Simulation summary

We ran PET-OMat-S (machine-learned potential) on W2VCo2Si4 (P3m1) and found that its cell volume V is 132.1 Å³ and its number of atoms in the cell is 9. When Sr2Cu2NpS5 (C2/m) is calculated with r2SCAN, the cell volume V is 434.0 Å³, the number of atoms in the cell is 20 and the volume per atom is 21.70 Å³. When Cs2CaHg2Se4 (C2/m) is calculated with r2SCAN+rVV10, the conventional cell volume (18 atoms) is 567.7 Å³. When MgZnGe2P4 (I-4) is calculated with PBEsol, the unit cell volume (16 atoms) is 333.2 Å³. When NbFe4Al8 (I4/mmm) is calculated with r2SCAN, the unit cell volume is 357.2 Å³, the number of atoms in the cell is 26 and the volume per atom is 13.74 Å³. When wurtzite cadmium selenide (P63mc) is calculated with r2SCAN, the unit cell volume is 115.7 Å³, the number of atoms in the cell is 4 and the volume per atom is 28.93 Å³. We ran MACE-MPA-0 (machine-learned potential) on A15 Mo3Pt and found that its cell volume V is 125.9 Å³ and its number of atoms in the cell is 8. When Ca2S3O3 (C2) is calculated with r2SCAN+D3(BJ)-ATM, the unit cell volume (16 atoms) is 273.4 Å³. When Co8Fe4SiGe3 (Pm-3m) is calculated with PBEsol, the cell volume V is 177.6 Å³, the number of formula units Z is 1 and the volume per atom is 11.10 Å³. We ran PBEsol on indium(III) phosphide (Immm) and found that its cell volume (4 atoms) is 83.13 Å³. When La3Te4 (I-43d) is calculated with rev-vdW-DF2, the unit cell volume is 891.2 Å³ and the number of atoms in the cell is 28. When Lu2YBiO6 (R3) is calculated with r2SCAN, the volume of the conventional unit cell (hexagonal axes) is 433.7 Å³ and the number of atoms in the cell is 30. We ran CHGNet 0.3.0 (machine-learned potential) on V2W3C2N3 (Pm) and found that its unit-cell volume is 98.03 Å³ and its number of atoms in the cell is 10. We ran PET-OMat-S (machine-learned potential) on LaInZnTe3 (Cmcm) and found that its cell volume is 834.6 Å³ and its number of atoms in the cell is 24. We ran r2SCAN+rVV10 on Rb4SnGeSi2 (I-4) and found that its volume of the unit cell is 2239 Å³ and its number of formula units Z is 8. We ran MACE-MPA-0 (machine-learned potential) on Ca5In4Sn (P4/mmm) and found that its unit cell volume is 288.8 Å³ and its number of atoms in the cell is 10. When TaNbVW (F-43m) is calculated with r2SCAN+D3(BJ), the volume of the conventional unit cell is 255.4 Å³ and the number of formula units Z is 4. When PbSi3GeC5 (R3m) is calculated with GFN1-xTB (tight binding), the volume of the unit cell (hexagonal axes, 30 atoms) is 375.2 Å³. We ran r2SCAN on Ca2PN3 (Cmc21) and found that its volume of the unit cell is 331.0 Å³ and its number of atoms in the cell is 24. We ran r2SCAN+D4 on LaSbO4 (C2/c) and found that its volume of the conventional unit cell (Z = 4) is 332.3 Å³ and its volume per atom is 13.84 Å³. When LiHoS2 (P-421m) is calculated with r2SCAN+rVV10, the cell volume V (8 atoms) is 165.5 Å³. When Ba2Zr3S8 (C2/m) is calculated with r2SCAN+rVV10, the cell volume is 711.6 Å³ and the number of formula units Z is 2. We ran MACE-MPA-0 (machine-learned potential) on fcc gold and found that its unit cell volume (4 atoms) is 72.33 Å³. We ran r2SCAN on calcium magnesium nitride (P-3m1) and found that its cell volume is 65.41 Å³, its number of formula units Z is 1 and its volume per atom is 13.08 Å³.